Calculated properties

Crystal & Symmetry & Method & Energy above the convex hull [meV per atom] & E$_{coh}$ [eV atom⁻¹] & DOS at E$_{F}$ [per eV per atom] & Sommerfeld parameter γ from the bare DOS at E$_{F}$ [mJ/(mol K²)] & Calculated density [g/cm³] & Formation energy per atom including spin-orbit coupling [eV atom⁻¹] \\
\hline
LaPt2Ga & Pnma & r²SCAN & 14 & 5.64 & 0.38 & 3.60 & 12.53 & -1.073 \\
Li$_{3}$CeTh$_{2}$Se$_{6}$ & C2/m & r²SCAN & 72 & 4.74 & 0.62 & 17.4 & 6.17 & -1.755 \\